Simulation summary

We ran r2SCAN on Pt2SnBi (P-6m2) and found that its calculated energy band gap is 0.0 eV.
We ran r2SCAN on silicon(IV) sulfide (SiS2) (Pna21) and found that its electron effective mass along c is 0.63 m0, its electron effective mass along b is 1.3 m0 and its me* along a is 2.7 m0.